Calculations on RuP2O7 (P-1) with r2SCAN yield a C45 of -31.3 GPa, a C46 of -8.1 GPa and a C56 of 9.8 GPa.
Calculations on La5Pt2Ge5 (C2/m) with r2SCAN yield a C46 of -3.0 GPa.
With r2SCAN, we obtain for AgMg2WO6 (P1) a C24 of 23.9 GPa, a C25 of 5.3 GPa, a C26 of -4.3 GPa, a C34 of 11.1 GPa, a C35 of -6.6 GPa and a C36 of 1.9 GPa.
Calculations on C12H10O2 (P-1) with r2SCAN+rVV10 yield a C11 of 27.3 GPa, a C12 of 9.3 GPa, a C13 of 7.1 GPa, a C22 of 19.8 GPa, a C23 of 9.3 GPa and a C33 of 34.8 GPa.
With r2SCAN, we obtain for KGd(CO3)2 (C2/c) a C11 of 90.2 GPa, a C12 of 86.3 GPa, a C13 of 28.5 GPa, a C22 of 135 GPa, a C23 of 8.3 GPa and a C33 of 77.5 GPa.
With r2SCAN+rVV10, we obtain for CuTiPS5 (P-1) a C45 of 0.9 GPa, a C46 of 1.1 GPa and a C56 of 3.8 GPa.
Calculations on Tl2PbZrS4 (C2/c) with r2SCAN+rVV10 yield a C11 of 81.6 GPa, a C12 of 25.6 GPa, a C13 of 35.4 GPa, a C22 of 90.5 GPa, a C23 of 37.6 GPa and a C33 of 70.8 GPa.
With r2SCAN, we obtain for Nb6InSn (Amm2) a C44 of 76.5 GPa, a C55 of 36.6 GPa and a C66 of 78.1 GPa.
With r2SCAN, we obtain for CaLaIrCu (Amm2) a C11 of 111 GPa, a C12 of 52.6 GPa, a C13 of 50.2 GPa, a C22 of 101 GPa, a C23 of 39.5 GPa and a C33 of 87.6 GPa.
With r2SCAN+rVV10, we obtain for Sr3SnS4 (Pmm2) a C11 of 96.4 GPa, a C12 of 18.4 GPa, a C13 of 44.7 GPa, a C22 of 121 GPa, a C23 of 17.7 GPa and a C33 of 87.9 GPa.
With r2SCAN, we obtain for Cr2Ni3Rh3 (Pmmm) a C11 of 318 GPa, a C12 of 148 GPa, a C13 of 144 GPa, a C22 of 318 GPa, a C23 of 151 GPa and a C33 of 300 GPa.
With r2SCAN, we obtain for CaCuGa2 (Cmcm) a C11 of 133 GPa, a C12 of 54.4 GPa, a C13 of 63.1 GPa, a C22 of 74.3 GPa, a C23 of 5.6 GPa and a C33 of 120 GPa.